DFT results

With r2SCAN+rVV10, we obtain for K₂AcSbTe₄ (P2/m) an electron density of states mass of 0.37 m_e, an effective density of conduction states at 300 K of 5.7e+18 per cm³, a distance to the next conduction band of 0.92 eV, a hole mass of 0.97 m_e, a hole density of states mass of 1.5 m_e and an effective density of valence states at 300 K of 4.7e+19 per cm³.

With r2SCAN, we obtain for Ca₂Pd₅P₂ (P4/mmm) a plasma frequency of 3.06 eV, a rms Fermi velocity of 4.90 ×10⁵ m/s, a resistivity times mean free path of 29.6 ×10⁻¹⁶ Ω m², a lowest plasma frequency of 2.95 eV, a highest plasma frequency of 3.26 eV and a resistivity times mean free path along best axis of 28.4 ×10⁻¹⁶ Ω m².